First-principles data

KNaPb2Br6 [R3] by r2SCAN+rVV10 -> ΔE_hull 51 meV per atom, energy of cohesion 3.07 eV/atom, density 4.53 g cm⁻³, formation enthalpy with spin-orbit coupling -1.298 eV/atom
V6Cr5Rh [Immm] by DFT-r2SCAN -> average Bader charge of V 0.58 e, average Bader charge of Cr -0.35 e, average Bader charge of Rh -1.75 e
NaLiRaSnSe4 [I-4] by PET-MAD-S 1.6 (machine-learned potential) -> V/N 30 Å³/atom
(021)-oriented brookite TiO2 surface, terminated by 2 O over Ti2O by DFT-r2SCAN -> specific surface energy 1.0 J m⁻²; vs experimental value: TiO2 (brookite, Pbca): mean surface energy 1 J/m² (calorimetry)
(010)-oriented VMo3 surface [Immm], slab thickness = 8.7 Å by DFT-PBEsol -> specific surface energy 3.1 J m⁻²
NaBaZr2F11 [I41/a] by DFT-r2SCAN -> ΔE_hull 0.0 meV per atom, energy of cohesion 5.62 eV/atom, density 4.59 g cm⁻³
ordered In2Te3.5Se1.5 [P2/m] by r2SCAN+rVV10 with the gap of HSE06, with independent particles -> highest principal refractive index n_max (1550 nm) 3.95
Al2IrO6 [P42/mnm] by DFT-r2SCAN -> G 129 GPa, elastic modulus (E) 329 GPa